DFT results

When ZrTiPt in Amm2 is calculated with r2SCAN, the cell volume V is 433.2 Å³, the number of formula units Z is 8 and the volume per atom is 18.05 Å³.

When LuHf2O4(AsO4) in I-42m is calculated with r2SCAN, the cell volume V (Z = 2) is 271.9 Å³.

When zinc-blende aluminum antimonide is calculated with PBE, the cell volume V is 241.3 Å³ and the number of formula units Z is 4.

We ran LDA on ZnBi2TiO6 in P4/mmm and found that its cell volume V is 116.6 Å³ and its number of formula units Z is 1.

We ran r²SCAN+rVV10 on ScAlN2 in P3m1 and found that its cell volume V is 44.88 Å³ and its number of formula units Z is 1.

When aluminum vanadate (AlVO4) in I-4 is calculated with r²SCAN+U, the cell volume V (Z = 2) is 243.0 Å³.

We ran PET-MAD-S 1.6 (machine-learned potential) on YMoN3 in C2/c and found that its cell volume V is 600.0 Å³ and its number of atoms in the cell is 40.

When Ba2ScAgO4 in P4/mmm is calculated with PBEsol, the cell volume V is 140.3 Å³ and the number of atoms in the cell is 8.

We ran r²SCAN+rVV10 on Hg2GeTe4 in I-4 and found that its cell volume V is 457.4 Å³ and its number of formula units Z is 2.

We ran PBEsol on Ga2SbSe in C2/m and found that its cell volume V (Z = 2) is 172.5 Å³.

When Mo6PtCu in Pm-3 is calculated with EAM (force field), the cell volume V (Z = 1) is 125.8 Å³.

When La2Rh2Ga in Immm is calculated with r2SCAN, the cell volume V is 220.6 Å³ and the number of atoms in the cell is 10.

When PtNiGe2 in Pmc21 is calculated with PET-OMat-S (machine-learned potential), the cell volume V (Z = 2) is 121.9 Å³ and the volume per atom is 15.23 Å³.

We ran r2SCAN on SmMo2Si2C in P4/mmm and found that its cell volume V is 95.04 Å³, its number of atoms in the cell is 6 and its volume per atom is 15.84 Å³.

When Hf2Ge2SeS in P4mm is calculated with PET-OMAD-S (machine-learned potential), the cell volume V (6 atoms) is 105.8 Å³.

When SrMo2O7 in Cmme is calculated with r2SCAN, the cell volume V (40 atoms) is 696.8 Å³.